First-principles data

r2SCAN with HSE06 band edges run on Pb(OH)I (lead hydroxyiodide) in Pnma, point defect N_O finished: ZPL (e⁻ capture at q = 0) = 2.79 eV, relaxation energy for electron capture in charge state 0 = 0.60 eV, average phonon energy ⟨ħω⟩ for electron trapping at a defect of charge 0 = 30 meV, lower-bound Huang-Rhys factor for capture of an electron by the defect with charge 0 = 20.0, classical barrier for nonradiative electron capture in the 0 charge state = 2.00 eV, PL band maximum ħω_max for radiative capture of a CBM electron in charge state 0 = 2.19 eV
r2SCAN meta-GGA run on Y5ScS6 (yttrium scandium sulfide) in C2/m finished: 44 component of the elastic stiffness tensor in Voigt notation = 80.6 GPa, 55 component of the elastic stiffness tensor in Voigt notation = 79.2 GPa, 66 component of the elastic stiffness tensor in Voigt notation = 53.5 GPa, 15 component of the elastic stiffness tensor in Voigt notation = -36.6 GPa, 25 component of the elastic stiffness tensor in Voigt notation = 36.8 GPa, 35 component of the elastic stiffness tensor in Voigt notation = 0.5 GPa
r2SCAN+rVV10 run on C24H30F8N2O6 in P-1 finished: H–N nearest-neighbor distance = 1.01 angstrom, C–H nearest-neighbor distance = 1.08 angstrom, C–F nearest-neighbor distance = 1.35 angstrom, C–N nearest-neighbor distance = 1.35 angstrom, C–O nearest-neighbor distance = 1.42 angstrom
r2SCAN+rVV10 run on Ba2InAlSe5 (barium indium aluminum selenide) in Cmc21 finished: energy above the ground-state hull = 35 meV/atom, cohesive energy E_c = 4.29 eV per atom, mass per unit volume = 5.26 g cm⁻³
r2SCAN+SOC run on intermetallic Ru6Ag6CuNi3 in Fmm2, applied [001]–[100] shear of +2.25% finished: average DOS within approximately ±0.4 eV of the Fermi level = 0.973 states/eV per atom
r2SCAN shifted to the HSE06 gap run on KUO2S in P4mm finished: refractive index perpendicular to the c axis at 589 nm = 2.10, index of refraction along c at a wavelength of 589 nm = 2.45
DFT (PBEsol) run on Ag2CdSnSe2Te2 in Fmm2 finished: formation energy from the elements = -0.21 eV per atom
r2SCAN meta-GGA run on Ba2AgScO4 in P4/mmm finished: phonon free energy at 50 K = 46 meV/atom, phonon free energy at 100 K = 42 meV/atom, phonon free energy at 200 K = 26 meV/atom, phonon free energy at 298 K = 1 meV/atom, phonon free energy at 600 K = -117 meV/atom, phonon free energy at 1000 K = -331 meV/atom
r2SCAN meta-GGA run on Co21Ge2B6 in Fm-3m, temperature: 600 K finished: phonon frequency below which 50% of the heat is carried for a grain size of 100 nm = 71 cm⁻¹, phonon frequency below which 90% of the heat is carried for a grain size of 100 nm = 209 cm⁻¹
r2SCAN meta-GGA run on intermetallic BaPt2Zn4 in P42/mnm finished: Ba-5d N(E_F) per eV per Ba atom = 0.34, Pt-5d N(E_F) per eV per Pt atom = 0.15, Zn-3d N(E_F) per eV per Zn atom = 0.006
r2SCAN meta-GGA run on Li6Mg3Tl in P21/m finished: interband imaginary permittivity ε″ at 0.5 eV = 92, interband imaginary permittivity ε″ at 0.75 eV = 45, interband imaginary permittivity ε″ at 1 eV = 26, interband imaginary permittivity ε″ at 1.25 eV = 19, interband imaginary permittivity ε″ at 1.5 eV = 17, interband imaginary permittivity ε″ at 2 eV = 13
r2SCAN meta-GGA run on SrRhZnGa in R3m finished: Sr-site V_zz = -8.09 ×10²¹ V/m², strontium electric field gradient (EFG) asymmetry parameter = 0.00, Sr quadrupolar coupling constant C_Q (absolute value) = 59.7 MHz, highest ν_NQR(Sr) = 9.94 MHz, Rh-site V_zz = 7.54 ×10²¹ V/m², rhodium electric field gradient (EFG) asymmetry parameter = 0.00
r2SCAN meta-GGA run on Ca2IrBiN (calcium iridium bismuth nitride) in P4/mmm finished: formation energy from the elements = -0.75 eV per atom
r2SCAN+rVV10 run on Os(0001) in contact with ZrN(001) finished: work of separation W_sep = 3.38 J m⁻², work of adhesion (lesser of the work of separation and twice the metal surface energy) = 3.38 J m⁻², angle of contact = 94.2 °, separation between the metal and substrate slabs = 2.51 angstrom
r2SCAN meta-GGA run on intermetallic Li2PtIn in F-43m, (3 3 1) face finished: E_surf = 0.92 J m⁻²
r2SCAN meta-GGA run on intermetallic VRhZn in P4/nmm, (1 0 0) face, VRhZn-terminated, with VRhZn beneath finished: average surface stress (f_xx + f_yy)/2 (positive in tension) = 3.7 N/m
r2SCAN meta-GGA run on BaPd8P2 (barium palladium phosphide) in C2/m finished: CIELAB lightness L* = 79, a* = 0.00, CIE 1976 b* coordinate = 3, C*_ab = 3
r2SCAN meta-GGA run on Sc3InO (scandium indium oxide) in Imma finished: interband imaginary permittivity ε″ at 3 eV = 9.5, interband imaginary permittivity ε″ at 5 eV = 7.9
r2SCAN meta-GGA run on Mg2ZrSnO6 (magnesium zirconium tin oxide) in R3 finished: effective mass of holes in the a–b plane = 5.8 m_e, hole eff. mass (c direction) = 4.6 m_e
r2SCAN with HSE06 band edges run on BaMo4O8(PO4)2 in I-42m, interstitial Ba (remark: further charges may be stable) finished: zero-phonon line (ZPL) for hole capture at q = +1 = 2.20 eV, reorganization energy for hole capture by the q = +1 defect = 0.33 eV, mean phonon energy E_ph for capture of a hole by the +1 charge state = 76 meV, lower bound on the electron–phonon coupling strength (Huang–Rhys S) for hole capture at defect charge +1 = 4.3, classical hole capture barrier from the configuration coordinate diagram (initial charge +1) = 2.67 eV, E_em (radiative h⁺ capture, initial charge +1) = 1.87 eV
r2SCAN meta-GGA run on Ru (ruthenium) in Fmm2 finished: spectral width of the hyperbolic regime = 0.00 eV, mean interband ε″ (800–2500 nm) = 62
r2SCAN meta-GGA run on TiV2B4 in Immm finished: Ti-3d N(E_F) per eV per Ti atom = 0.20, V-3d N(E_F) per eV per V atom = 0.42, B-2p N(E_F) per eV per B atom = 0.035
r2SCAN+rVV10 shifted to the HSE06 gap run on SrCa4Se5 (strontium calcium selenide) in C2/m finished: long-wavelength refractive index = 2.23, high-frequency dielectric constant = 4.98, RI at 589 nm = 2.34, zero-frequency electronic birefringence Δn(0) = 0.000, birefringence Δn at 589 nm = 0.001, Abbe coefficient = 16
r2SCAN meta-GGA run on SrZn2In2 in I4/mmm finished: electron occupation of the 3d subshell per zinc atom = 10, centre of gravity of the occupied Zn 3d states with respect to the Fermi energy = -7.45 eV, electron occupation of the 5s subshell per indium atom = 1.4, centre of gravity of the occupied In 5s states with respect to the Fermi energy = -5.45 eV, electron occupation of the 5p subshell per indium atom = 2.8, centre of gravity of the occupied In 5p states with respect to the Fermi energy = -2.69 eV
r2SCAN meta-GGA run on ZnHfF6 (zinc hafnium fluoride) in Fm-3m finished: energy separation ΔE to the next valence band = 0.00 eV
r2SCAN and r2SCAN+rVV10 run on ZnIn2Te3Se in P1 (remark: signs depend on the cell's orientation) finished: ionic part of the EO coefficient r63 = 0.92 pm/V, ionic part of the EO coefficient r52 = 0.35 pm/V, ionic part of the EO coefficient r41 = 0.22 pm/V, ionic part of the EO coefficient r13 = -0.54 pm/V, ionic part of the EO coefficient r53 = -0.49 pm/V, ionic part of the EO coefficient r51 = -0.04 pm/V
optB86b-vdW run on RbMg4P2Bi in R-3m finished: electron effective mass m* = 0.12 m_e
r2SCAN meta-GGA run on Ca2Sn (dicalcium stannide) in P63/mmc finished: ρλ figure of merit along the worst transport axis = 124 ×10⁻¹⁶ Ω m²
DFT (PBEsol) run on RuInO4 (ruthenium indium oxide) in P21/c finished: magnetic moment per atom = 0.16 μB per atom
r2SCAN meta-GGA run on intermetallic Sr3Pt2 in R-3 finished: Sr-4d N(E_F) per eV per Sr atom = 0.37, Pt-5d N(E_F) per eV per Pt atom = 0.099
r2SCAN with HSE06 band edges run on SrMgSbF in P4/nmm, point defect V_Sr, growth conditions giving the lowest defect formation energy finished: defect formation energy of the 0 charge state for E_F at the valence band edge = 3.18 eV, defect formation energy of the -1 charge state for E_F at the valence band edge = 3.21 eV, defect formation energy of the -2 charge state for E_F at the valence band edge = 3.34 eV
r2SCAN meta-GGA run on intermetallic La4NiIr3 in Pmm2 finished: La-5d N(E_F) per eV per La atom = 0.41, La-4f N(E_F) per eV per La atom = 0.046, Ni-3d N(E_F) per eV per Ni atom = 0.33, Ir-5d N(E_F) per eV per Ir atom = 0.18